Calculated properties

C2H2N2Se in Cmcm, No. 63 by r2SCAN+D4 -> magnetic moment 0.00 μB per formula unit
Ca3CrMnO6 in R-3c, No. 167 by r2SCAN (remark: another spin order may be lower) -> magnetic moment 7.00 μB per formula unit
Sc2CI2 in P-3m1, No. 164 by r2SCAN+rVV10 -> magnetic moment 0.00 μB per formula unit
Re3H in R-3c by r2SCAN -> magnetic moment 0.00 μB per formula unit
BaSm2Te4 in Pnma by r2SCAN+rVV10 (remark: 4f moments left out) -> magnetic moment 0.00 μB per formula unit
zirconium carbosulfide MAX phase by r2SCAN -> magnetic moment 0.00 μB per formula unit
Mn3Fe6Ni4Pd2 in P-1, No. 2 by PBEsol (remark: doubtful; another spin order may be lower) -> magnetic moment 9.48 μB per formula unit
Gd3Cd7 in Cmmm, No. 65 by r2SCAN (remark: another spin order may be lower) -> magnetic moment 22.7 μB per formula unit